First-principles data

DFT (r2SCAN) predicts that NbWCr2 in Fm-3m, no. 225 (remark: metallic, and in good metals electrons carry most of the heat) has a bulk over shear modulus of 2.57, a longitudinal sound speed of 5.70 km/s, a transverse sound speed of 2.89 km/s, a mean sound speed of 3.23 km/s, a Debye temperature of 398 K and a minimum lattice thermal conductivity of 1.1 W/(m K).
r2SCAN+rVV10 predicts that CaGeSe2 in Pmn21 has a bulk over shear modulus of 1.59, a longitudinal sound speed of 4.46 km/s, a transverse sound speed of 2.61 km/s, a mean sound speed of 2.89 km/s, a Debye temperature of 296 K and a minimum lattice thermal conductivity of 0.64 W/(m K).
DFT (r2SCAN) predicts that Na2SO3 in P-3, no. 147 has a bulk over shear modulus of 2.03, a longitudinal sound speed of 5.38 km/s, a transverse sound speed of 2.93 km/s, a mean sound speed of 3.27 km/s, a Debye temperature of 414 K and a minimum lattice thermal conductivity of 1.1 W/(m K).
DFT (r2SCAN) gives Ba2PtSn6 in P-3m1, no. 164 (remark: metallic, and in good metals electrons carry most of the heat) a bulk over shear modulus of 1.54, a longitudinal sound speed of 2.88 km/s, a transverse sound speed of 1.70 km/s, a mean sound speed of 1.88 km/s, a Debye temperature of 182 K and a minimum lattice thermal conductivity of 0.37 W/(m K).
DFT (r2SCAN) predicts that Na4SnS4 in P-421c, no. 114 has a bulk over shear modulus of 2.15, a longitudinal sound speed of 3.98 km/s, a transverse sound speed of 2.13 km/s, a mean sound speed of 2.38 km/s, a Debye temperature of 247 K and a minimum lattice thermal conductivity of 0.56 W/(m K).
r2SCAN+U predicts that sarcopside-type Co3(PO4)2 has a bulk over shear modulus of 2.14, a longitudinal sound speed of 6.34 km/s, a transverse sound speed of 3.40 km/s, a mean sound speed of 3.80 km/s, a Debye temperature of 506 K and a minimum lattice thermal conductivity of 1.5 W/(m K).
DFT (r2SCAN) predicts that MgCuAgIn in F-43m, no. 216 (remark: metallic, and in good metals electrons carry most of the heat) has a bulk over shear modulus of 2.74, a longitudinal sound speed of 4.14 km/s, a transverse sound speed of 2.05 km/s, a mean sound speed of 2.31 km/s, a Debye temperature of 266 K and a minimum lattice thermal conductivity of 0.69 W/(m K).
DFT (r2SCAN) predicts that ScAlTeO6 in P-31c, no. 163 has a bulk over shear modulus of 1.76, a longitudinal sound speed of 7.97 km/s, a transverse sound speed of 4.53 km/s, a mean sound speed of 5.03 km/s, a Debye temperature of 678 K and a minimum lattice thermal conductivity of 1.9 W/(m K).
DFT (r2SCAN) gives Ba2SrZn6 in P6/mmm, no. 191 (remark: metallic, and in good metals electrons carry most of the heat) a bulk over shear modulus of 2.86, a longitudinal sound speed of 3.11 km/s, a transverse sound speed of 1.52 km/s, a mean sound speed of 1.71 km/s, a Debye temperature of 169 K and a minimum lattice thermal conductivity of 0.38 W/(m K).
DFT (r2SCAN) gives ScAuZn in P-62m (remark: metallic, and in good metals electrons carry most of the heat) a bulk over shear modulus of 3.28, a longitudinal sound speed of 4.01 km/s, a transverse sound speed of 1.87 km/s, a mean sound speed of 2.10 km/s, a Debye temperature of 239 K and a minimum lattice thermal conductivity of 0.63 W/(m K).
DFT (r2SCAN) gives HfNb2B4 in Immm, no. 71 (remark: metallic, and in good metals electrons carry most of the heat) a bulk over shear modulus of 1.19, a longitudinal sound speed of 7.95 km/s, a transverse sound speed of 5.00 km/s, a mean sound speed of 5.51 km/s, a Debye temperature of 743 K and a minimum lattice thermal conductivity of 2.1 W/(m K).